We ran r²SCAN on tetragonal sodium zinc vanadium oxide NaZnVO₄ (I4̄) and found that its volume of the conventional unit cell (14 atoms) is 212.9 Å³ and its volume per atom is 15.21 Å³. When monoclinic thallium silver platinum oxide Tl₂Ag₂PtO₆ (C2/m) is calculated with r²SCAN, the volume of the conventional unit cell (22 atoms) is 354.4 Å³. When rhombohedral calcium palladium boride Ca₃Pd₇B₂ (R3̄m) is calculated with r²SCAN, the volume of the conventional unit cell (hexagonal axes) is 595.8 Å³ and the number of atoms in the cell is 36. When cubic intermetallic TaW (Fd3̄m) is calculated with optPBE-vdW, the volume of the conventional unit cell (16 atoms) is 273.8 Å³ and the volume per atom is 17.11 Å³.